Computed values

With r2SCAN+rVV10, we obtain for KGdS2 [R-3m] a barycentre of the filled part of the S 3p band referenced to the valence band edge E$_{v}$ of -1.36 eV.
With r2SCAN+rVV10, we obtain for As$_{2}$Te$_{2}$Se [R$\bar{3}$m] a barycentre of the filled part of the Te 5p band referenced to the valence band edge E$_{v}$ of -2.76 eV, a selenium 4p occupation number per atom of 4.4 and a barycentre of the filled part of the Se 4p band referenced to the valence band edge E$_{v}$ of -2.91 eV.
With r2SCAN+rVV10, we obtain for Cs$_{2}$CdHfTe$_{4}$ [Fddd] a barycentre of the filled part of the Te 5s band referenced to the valence band edge E$_{v}$ of -10.13 eV, a tellurium 5p occupation number per atom of 4.8 and a barycentre of the filled part of the Te 5p band referenced to the valence band edge E$_{v}$ of -1.44 eV.
With r2SCAN+rVV10, we obtain for Ba$_{3}$AlSe$_{4}$Cl [Pnma] a barycentre of the filled part of the Cl 3p band referenced to the valence band edge E$_{v}$ of -3.14 eV.
With r2SCAN+rVV10, we obtain for BaSr2SnSe4 [Imma] a barycentre of the filled part of the Se 4p band referenced to the valence band edge E$_{v}$ of -1.61 eV.
With r2SCAN+rVV10, we obtain for Tl$_{2}$AgBiCl$_{6}$ [P2$_{1}$/c] a barycentre of the filled part of the Bi 6s band referenced to the valence band edge E$_{v}$ of -9.75 eV, a bismuth 6p occupation number per atom of 1.8, a chlorine 3p occupation number per atom of 5.5 and a barycentre of the filled part of the Cl 3p band referenced to the valence band edge E$_{v}$ of -2.76 eV.
Calculations on CsKEu2I6 [Amm2] with r2SCAN+rVV10 yield a barycentre of the filled part of the Eu 4f band referenced to the valence band edge E$_{v}$ of -0.11 eV, an iodine 5p occupation number per atom of 5.4 and a barycentre of the filled part of the I 5p band referenced to the valence band edge E$_{v}$ of -3.72 eV.
Calculations on Cs2US2Cl4 [C2/m] with r2SCAN+rVV10 yield a barycentre of the filled part of the S 3p band referenced to the valence band edge E$_{v}$ of -0.75 eV, a chlorine 3p occupation number per atom of 5.4 and a barycentre of the filled part of the Cl 3p band referenced to the valence band edge E$_{v}$ of -2.25 eV.
With r2SCAN+rVV10, we obtain for monoclinic Ca2K3Te6U [C2/m, No. 12] a barycentre of the filled part of the Te 5s band referenced to the valence band edge E$_{v}$ of -9.51 eV, a tellurium 5p occupation number per atom of 4.9 and a barycentre of the filled part of the Te 5p band referenced to the valence band edge E$_{v}$ of -1.06 eV.
With r2SCAN+rVV10, we obtain for BiPoCl [P3m1] a barycentre of the filled part of the Cl 3p band referenced to the valence band edge E$_{v}$ of -2.92 eV.
Calculations on Na2BaCeBr8 [P2/m] with r2SCAN+rVV10 yield a barycentre of the filled part of the Br 4p band referenced to the valence band edge E$_{v}$ of -1.82 eV.
With r2SCAN+rVV10, we obtain for BaIn$_{2}$Sb$_{4}$ [Pnma] a barycentre of the filled part of the Sb 5s band referenced to the valence band edge E$_{v}$ of -9.09 eV, an antimony 5p occupation number per atom of 3.6 and a barycentre of the filled part of the Sb 5p band referenced to the valence band edge E$_{v}$ of -2.54 eV.
With r2SCAN+rVV10, we obtain for RbKSiTeS$_{2}$ [C2/m] a barycentre of the filled part of the Te 5s band referenced to the valence band edge E$_{v}$ of -9.74 eV, a tellurium 5p occupation number per atom of 4.9, a barycentre of the filled part of the Te 5p band referenced to the valence band edge E$_{v}$ of -0.93 eV, a sulfur 3p occupation number per atom of 4.8 and a barycentre of the filled part of the S 3p band referenced to the valence band edge E$_{v}$ of -2.38 eV.
Calculations on CsGdCdS$_{3}$ [Cmcm] with r2SCAN+rVV10 yield a barycentre of the filled part of the Cd 4d band referenced to the valence band edge E$_{v}$ of -7.70 eV, a sulfur 3p occupation number per atom of 5.0 and a barycentre of the filled part of the S 3p band referenced to the valence band edge E$_{v}$ of -1.47 eV.